Calculated properties

Ba1 Mg1 Se2 in Cmcm, no. 63; r²SCAN+rVV10; conventional cell volume (Z = 4): 469.8 Å³
Ba2 In1 Ir1 in Cm, no. 8; r²SCAN+rVV10; conventional cell volume: 315.6 Å³; number of atoms in the cell: 8; volume per atom: 39.45 Å³
Hf1 Te1 in I41md, no. 109; LDA; conventional cell volume (Z = 4): 177.2 Å³; volume per atom: 22.16 Å³
boron oxide in Pbcn, no. 60; r2SCAN; conventional cell volume: 149.6 Å³; number of atoms in the cell: 20; volume per atom: 7.480 Å³
Al2 Ga1 P2 Sb1 in P3m1, no. 156; LDA; conventional cell volume: 136.0 Å³; number of formula units Z: 1
pentahydrite (MgSO4·5H2O); r²SCAN+D3; conventional cell volume: 351.1 Å³; number of atoms in the cell: 42
Ge1 Mg1 O5 Sn1 in C2/c, no. 15; r2SCAN; conventional cell volume (32 atoms): 412.5 Å³
Ge1 Ra2 Si1 Sr2 in P-4m2, no. 115; PBEsol; conventional cell volume: 242.7 Å³; number of formula units Z: 1
Co1 Ge1 Pt1 in F-43m, no. 216; PBEsol; conventional cell volume (Z = 4): 174.8 Å³; volume per atom: 14.57 Å³
Na2 Se3 Ti1 in Imm2, no. 44; r2SCAN; conventional cell volume (Z = 2): 362.3 Å³
Hf1 N4 Zr3 in Pm-3m, no. 221; SevenNet-0 (machine-learned potential); conventional cell volume: 97.21 Å³; number of formula units Z: 1
C1 Nb1 Ru1 Ta1 in P-6m2, no. 187; PET-MAD-S 1.6 (machine-learned potential); conventional cell volume: 110.6 Å³; number of atoms in the cell: 8
As2 In4 N1 P1 in Amm2, no. 38; PET-MAD-S 1.6 (machine-learned potential); conventional cell volume: 385.2 Å³; number of atoms in the cell: 16
As2 Li8 Te1 in R-3m, no. 166; r2SCAN; conventional cell volume (hexagonal axes, 33 atoms): 587.7 Å³; volume per atom: 17.81 Å³
Ir1 Zr2 in I4/mcm, no. 140; PET-OMAD-S (machine-learned potential); conventional cell volume (Z = 4): 235.8 Å³
KBiClF6 in Cm; r2SCAN; conventional cell volume: 766.4 Å³; number of atoms in the cell: 36
Bi3SbSeTe5 in R3m; MACE-MPA-0+D3(BJ) (machine-learned potential); conventional cell volume (hexagonal axes): 973.1 Å³; number of atoms in the cell: 30; volume per atom: 32.44 Å³
HgBe3STe3 in Amm2; HSE06; conventional cell volume (Z = 2): 369.6 Å³; volume per atom: 23.10 Å³
La4 O15 Sr1 Ti4 in P321, no. 150; r2SCAN; conventional cell volume: 293.3 Å³; number of formula units Z: 1
Cr3Si-type Ti3Pt; r2SCAN; conventional cell volume: 126.9 Å³; number of atoms in the cell: 8
As1 C6 Li2 Zn1 in P-6m2, no. 187; r2SCAN; conventional cell volume: 118.9 Å³; number of formula units Z: 1
Hf1 Pt2 Se4 Te4 Zr1 in C2/m, no. 12; vdW-DF2; conventional cell volume (24 atoms): 706.0 Å³
chromium(II) selenide in P63/mmc, no. 194; PBEsol (remark: not the ground state); conventional cell volume: 67.79 Å³; number of atoms in the cell: 4
Co1 H3 Sc1 in Cmcm, no. 63; r2SCAN; conventional cell volume: 155.8 Å³; number of formula units Z: 4